First-principles data

HSE06+BSE run on PdPbF6 in R-3m finished: energy of the lowest bright exciton = 2.893 eV